monoclinic Cs3PO4 in P21/m, no. 11 by PBE → magnetic moment 0.00 μB/formula unit
TiGeBi in P4/nmm by r²SCAN → magnetic moment 0.00 μB/formula unit
monoclinic Ta3Ni2Nd3O14 in C2, no. 5 by r2SCAN+U (remark: 4f moments left out) → magnetic moment 0.00 μB/formula unit
tetragonal VTi4Ge3 in I4/mcm, no. 140 by r²SCAN → magnetic moment 0.00 μB/formula unit
colquiriite-type VCaLiF6 in P-31c, no. 163 by r²SCAN (remark: the magnetic order is undecided) → magnetic moment 2.00 μB/formula unit
triclinic Ag5Se3 in P-1, no. 2 by r²SCAN → magnetic moment 0.00 μB/formula unit
Rb2Hg3In in R-3m by r²SCAN → magnetic moment 0.00 μB/formula unit
tetragonal Bi2O3 in I4/mmm, no. 139 by r2SCAN+rVV10 → magnetic moment 0.00 μB/formula unit
monoclinic IrPtCa2O6 in C2/m, no. 12 by r²SCAN → magnetic moment 0.00 μB/formula unit
orthorhombic NiMgSi in Pnma, no. 62 by r²SCAN → magnetic moment 0.00 μB/formula unit
cubic RuScSr2O6 in Fm-3m, no. 225 by r²SCAN → magnetic moment 0.00 μB/formula unit
Be2Si3C4 in P-4m2 by r²SCAN → magnetic moment 0.00 μB/formula unit
α-MnS in Fm-3m, no. 225 by r2SCAN+U+rVV10 → magnetic moment 0.00 μB/formula unit
monoclinic FeRbTe2 in C2/c, no. 15 by HSE06 → magnetic moment 0.00 μB/formula unit
rhombohedral MoNiMn2O6 in R3, no. 146 by HSE06 (remark: doubtful) → magnetic moment 8.0 μB/formula unit
tetragonal GaYb2Ge2 in P4/mbm, no. 127 by r²SCAN → magnetic moment 0.00 μB/formula unit